Simulation summary

According to PBEsol + spin-orbit coupling, half-Heusler HfRuSb has a highest phonon energy of 26 meV.
According to r2SCAN+U, Bi12FeO20 (I222) has a bulk over shear modulus of 2.03, a longitudinal sound speed of 3.32 km/s, a transverse sound speed of 1.81 km/s, a mean sound speed of 2.02 km/s, a Debye temperature of 238 K and a minimum lattice thermal conductivity of 0.61 W/(m K).
At the DFT-r2SCAN level, CaMnSiO5 (C2/c) shows a net moment of 0.00 μB per atom.
According to DFT-r2SCAN, Ag4Zn3In (Immm) has an elastic constant (C44) of 3.8 GPa, an elastic constant (C55) of 51.5 GPa and an elastic constant (C66) of 53.0 GPa.
At the r2SCAN+U level, Sr2HfMoO6 (P21/c) shows a vibrational free energy (50 K) of 57 meV/atom, a vibrational free energy (100 K) of 55 meV/atom, a vibrational free energy (200 K) of 44 meV/atom, a vibrational free energy (298 K) of 24 meV/atom, a vibrational free energy (600 K) of -74 meV/atom and a vibrational free energy (1000 K) of -261 meV/atom.
At the DFT-PBEsol level, MgCu2SiSSe3 (Cm) (Cm ordered phase, 50% dissimilar pairs) shows an energy relative to the Cm order with 67% unlike pairs of 22.15 meV/atom.
At the DFT-PBEsol level, Ca2CdTe3 (P-3m1) (on the lattice of Ca2MgTe3) (remark: without LO-TO splitting) shows a top optical phonon of 225 cm⁻¹.
At the r2SCAN+rVV10 level, Ag3SnTe4 (Pmn21) shows a field gradient Vzz (Sn) of 0.37 ×10²¹ V/m² and a field gradient's asymmetry (Sn) of 0.91.
At the r2SCAN with HSE06 band edges level, interstitial O in Nd(SO4)(OH) (P21/c) (remark: 4f levels left out) shows a transition level above valence band (+2/+1) of 1.06 eV, a transition level below conduction band (+2/+1) of 6.33 eV, a transition level above valence band (+1/0) of 2.13 eV, a transition level below conduction band (+1/0) of 5.26 eV, a transition level above valence band (0/-1) of 3.50 eV and a transition level below conduction band (0/-1) of 3.88 eV.
According to DFT-r2SCAN, ScAgGa2 (P4/mmm) has a mean Bader charge (Sc) of 1.48 e, a mean Bader charge (Ag) of -0.64 e and a mean Bader charge (Ga) of -0.42 e.
At the DFT-r2SCAN level, In4SnS8 (R3m) (remark: signs depend on the cell's orientation) shows a piezoelectric strain coefficient (d15) of -3.8 pC/N, a piezoelectric strain coefficient (d22) of 0.2 pC/N, a piezoelectric strain coefficient (d31) of -1.7 pC/N and a piezoelectric strain coefficient (d33) of 2.9 pC/N.
At the DFT-r2SCAN level, LiPr4IrO8 (Cmmm) (remark: 4f moments left out) shows a largest atomic moment of 0.90 μB, a magnetisation of 0.00 T and a lead of parallel spins over the best other order of -30 meV per magnetic atom.
According to DFT-PBEsol, Ba2SrSb2 (P-3m1) has a lowest optical phonon at the zone centre (negative if imaginary) of 56.15 cm⁻¹.
According to DFT-HSE06, a (101) slab of RbAuO (I4/mmm) (outermost layer a half layer of Rb, subsurface O, from the bulk band edges) has a surface ionization energy of 3.46 eV.
At the DFT-r2SCAN level, Sb replacing Se (Sb_Se) (site 3 of 3) in a sheet of ordered InSe0.75S0.25 (1 out of 12) (remark: doubtful) shows an electron affinity of 5.56 eV.
According to DFT-r2SCAN, Zr2FeAs (P21/m) has a field gradient Vzz (Fe) of 4.27 ×10²¹ V/m², a field gradient's asymmetry (Fe) of 0.64, a field gradient Vzz (As) of -1.25 ×10²¹ V/m², a field gradient's asymmetry (As) of 0.88, a quadrupole coupling size (As) of 9.43 MHz and a highest NQR line (As) of 5.29 MHz.